DFT results

compound & symmetry & functional & remark & dE_g/dP [meV/GPa] & calculated volume deformation potential of the band gap a_V [eV] & calculated volume deformation potential of the minimum direct band gap [eV] & bulk modulus of elasticity [GPa] \\
\hline
TbAl3Cl12 & P3_112 & r2SCAN+rVV10 & 4f levels left out & -26.0 & 0.22 & 0.22 & 8.4 \\